- Sr<sub>6</sub>SbSe<sub>4</sub> (No. 63): r²SCAN+rVV10 enthalpy of formation -1.99 eV/atom
- SiI4 (Pa-3): LDA enthalpy of formation -0.30 eV/atom [experimental value: formation enthalpy = -45.3 kcal/mol (298 K)]
- LiYSTe (No. 156): HSE enthalpy of formation -1.79 eV/atom
- TiIr<sub>2</sub> (No. 12): GGA-PBEsol enthalpy of formation -0.75 eV/atom